h-BN in P63/mmc, B on N's site next to Be on B's site
functional: DFT (r2SCAN)
acceptor ionization energy (−/0): 2.43 eV
(2−/−) charge transition level above the VBM: 3.79 eV

cubic ordered Cd<sub>0.25</sub>Zn<sub>0.75</sub>Se in No. 215, substitutional indium on the cadmium site
functional: r2SCAN with HSE06 band edges
(0/+) charge transition level above the VBM: 2.08 eV
donor ionization energy (0/+): 0.02 eV